Calculated properties

GW (G₀W₀@r2SCAN) gives Mg1 S2 Zn1 in Pmc2_1 a computed electronic band gap of 4.5 eV.
DFT (r2SCAN) predicts that Al2 Ca2 La1 Ni4 in C2/m has an unsigned quadrupole coupling constant (QCC) of La of 71.3 MHz, a highest zero-field quadrupole resonance frequency of the La nuclei of 15.2 MHz, a zz component of the Al electric-field-gradient tensor in its principal axis system of 3.60 ×10²¹ V/m², an aluminum electric field gradient (EFG) asymmetry parameter of 0.26, an unsigned quadrupole coupling constant (QCC) of Al of 12.8 MHz and a highest zero-field quadrupole resonance frequency of the Al nuclei of 3.78 MHz.
DFT (r2SCAN) gives Mn1 Mo1 in Fd-3m a bulk modulus K of 136 GPa.
DFT (r2SCAN) predicts that rhombohedral aluminium carbide (-1% (10-10) biaxial strain) has a lowest zone-center optical phonon frequency (negative if imaginary) of 178.9 cm^-1, a directionally averaged lattice thermal conductivity κL at room temperature of 31.06 W/m·K, a κL (⊥ c, 300 K) of 31.78 W/m·K, a c-axis lattice thermal conductivity at room temperature of 29.61 W/m·K and an average lattice thermal conductivity of the isotopically pure crystal at room temperature of 31.11 W/m·K.
SCAN+rVV10 gives B1 I1 Mg2 N2 in C2/c a ΔEf of -1.2 eV per atom.
DFT (r2SCAN) gives Hf1 Ir6 Zn5 in Cmmm a ρ × λ (worst axis) of 12.0 ×10⁻¹⁶ Ω m².
r2SCAN+rVV10 predicts that BaGd2Te4 in Pnma has a largest on-site spin moment (sphere-integrated) of 7.03 μB and a relative energy of the lowest-lying non-altermagnetic spin structure (lowest altermagnet taken as zero) of -0.7 meV per magnetic atom.
hybrid DFT (HSE06) gives Ba1 Se4 Sm2 in Pnma (remark: 4f levels left out) a computed direct band gap of 2.07 eV.
r2SCAN+rVV10 predicts that (HXe)(CN) in R3m has a mean atomic volume of 24 Å³/atom.
r2SCAN with HSE06 band edges gives Va_Ta in In1 O6 Sr2 Ta1 in C2/m (remark: further charges may be stable) a transition level (3-/4-) above Ev of 2.24 eV, a transition level (3-/4-) below Ec of 3.49 eV, a transition level (4-/5-) above Ev of 2.41 eV and a transition level (4-/5-) below Ec of 3.31 eV.
r2SCAN and r2SCAN+rVV10 predicts that C3H8CaNO7P in P2_1 has a highest polar LO phonon frequency of 3522 cm^-1.
DFT (r2SCAN) predicts that Al4 Ba1 S7 in Pmn2_1 has an elastic constant C11 of 58.9 GPa, an elastic constant C12 of 22.0 GPa, an elastic constant C13 of 17.3 GPa, an elastic constant C22 of 72.8 GPa, an elastic constant C23 of 15.1 GPa and an elastic constant C33 of 77.7 GPa.
DFT (r2SCAN) gives Ta4WC4 in I4/m a ΔEf of -0.6 eV per atom.
DFT (r2SCAN) gives Bi1 Pd2 Sb1 in P-6m2 a CIELAB lightness L* of 86, an a* (CIELAB colour) of 0.00, a yellowness (b*) of 8 and a C*ab of 8.
r2SCAN+rVV10 gives Hf0.8Ba0.2Ox glass (remark: a learned potential made the glass) a mass density (ρ) of 8.40 g/cm³.
DFT (r2SCAN) predicts that In2 S5 Sn1 in P1 has a mh* (harmonic average over directions) of 0.902 m_e.